Calculated properties

r2SCAN+U run on Fe2InSnO6 (space group P1) finished: mean vibrational wavenumber of the Fe sublattice = 227 cm^-1, mean vibrational wavenumber of the In sublattice = 170 cm^-1, mean vibrational wavenumber of the Sn sublattice = 204 cm^-1, mean vibrational wavenumber of the O sublattice = 431 cm^-1
HSE06+SOC run on SnAu2CaSe4 (space group I222, no. 23), holes finished: Seebeck coefficient α for a doping density of 1e+18/cm³ at 900 K = 599 uV/K, Seebeck coefficient α for a doping density of 1e+19/cm³ at 900 K = 401 uV/K, Seebeck coefficient α for a doping density of 1e+20/cm³ at 900 K = 210 uV/K, Seebeck coefficient α for a doping density of 1e+21/cm³ at 900 K = 66 uV/K
r2SCAN+rVV10 run on InSe3 (space group P1, no. 1) finished: shear modulus = 11.3 GPa, modulus of elasticity = 29.0 GPa, negative ratio of transverse to axial strain = 0.28, ρ = 5.08 g/cc, bulk modulus of elasticity = 20.8 GPa, universal anisotropic index = 2.8
HSE06 hybrid DFT run on MoTaSi2C4(11-20) (space group P3m1, no. 156), 6.3 Å film (remark: doubtful) finished: surface electron affinity (EA) = 4.4 eV